DFT results

orthorhombic KNi2CoO6 (Cmcm) | r2SCAN+U | net spin moment: 0.00 μ_B/atom
Ba2BiCoO5 (Pbcm) | r2SCAN+U | net spin moment: 0.00 μ_B/atom
orthorhombic Na2SiS3 (Cmc21) | r2SCAN+rVV10 | net spin moment: 0.00 μ_B/atom
trigonal CsCe2Br6 (P-31m) | r2SCAN+U | net spin moment: 0.33 μ_B/atom
orthorhombic CaEuV2O6 (Pmn21) | r2SCAN+U | net spin moment: 0.65 μ_B/atom
hexagonal Cr2NbO6 (P63/mcm) | r2SCAN+U | net spin moment: 0.00 μ_B/atom
Mg3Mn2Al18 (Fd-3m) | r2SCAN meta-GGA | net spin moment: 0.17 μ_B/atom
orthorhombic Gd2Ni2O5 (Pbam) | r2SCAN+U (remark: the magnetic order is undecided) | net spin moment: 0.00 μ_B/atom
orthorhombic Y6CoIr (Pmc21) | r2SCAN meta-GGA | net spin moment: 0.00 μ_B/atom
Hf2TiMnAl3 (P6mm), +2% uniaxial strain along [11-20], other dimensions held | r2SCAN+rVV10 (remark: doubtful) | net spin moment: 0.31 μ_B/atom
tetragonal Sc3TiCu2 (P4mm) | r2SCAN meta-GGA | net spin moment: 0.35 μ_B/atom
trigonal BaPaMoO6 (P-31c) | r2SCAN meta-GGA | net spin moment: 0.11 μ_B/atom
hexagonal LaAuIn (P-62m) | r2SCAN meta-GGA | net spin moment: 0.00 μ_B/atom
Mn2Se3 (C2/m) | r2SCAN+rVV10 | net spin moment: 1.60 μ_B/atom
monoclinic VHP2O7 (P21) | r2SCAN+U | net spin moment: 0.18 μ_B/atom
orthorhombic LiBa3Nb2O5(BO3)2F (Amm2) | r2SCAN meta-GGA | net spin moment: 0.00 μ_B/atom
RaCrF6 (C2/m) | r2SCAN+U | net spin moment: 0.25 μ_B/atom
monoclinic La4Mg3Co2 (P2/m) | r2SCAN meta-GGA | net spin moment: 0.00 μ_B/atom
trigonal Ca4NiO5 (P-3m1) | r2SCAN+U | net spin moment: 0.00 μ_B/atom
tetragonal LiTlS2 (I-42d) | r2SCAN+rVV10 | net spin moment: 0.00 μ_B/atom
triclinic GeSe3S (P-1) | r2SCAN+rVV10 | net spin moment: 0.00 μ_B/atom
cubic MgCd2Nd (Fm-3m) | r2SCAN meta-GGA | net spin moment: 0.91 μ_B/atom
monoclinic NaCu(SO4)F (C2/c) | r2SCAN meta-GGA | net spin moment: 0.00 μ_B/atom
orthorhombic Mn2NiPdAl4 (Pmmm), superlattice period 1 + 1 | DFT (PBEsol) | net spin moment: 0.51 μ_B/atom
EuHg3, (0001) slab, slab thickness of about 8 Å | DFT (PBEsol) (remark: not the ground state) | net spin moment: 1.84 μ_B/atom
Tl2MnGaO6 (P1) | r2SCAN meta-GGA | net spin moment: 0.00 μ_B/atom
trigonal Nb2MoReTe8 (P3m1) | r2SCAN meta-GGA | net spin moment: 0.17 μ_B/atom
rhombohedral Nb3WTe7Se (R3m) | r2SCAN+rVV10 | net spin moment: 0.07 μ_B/atom
orthorhombic SrGePN3 (Pna21) | r2SCAN meta-GGA | net spin moment: 0.00 μ_B/atom
tetragonal Fe2As (P4/nmm) | vdW-DF3-opt2 (remark: in its own antiferromagnetic order) | net spin moment: 0.00 μ_B/atom
orthorhombic Ce2AcUS8 (Pmmm) | r2SCAN meta-GGA | net spin moment: 0.00 μ_B/atom
tetragonal Hf2CoIr (P4/mmm) | r2SCAN meta-GGA | net spin moment: 0.40 μ_B/atom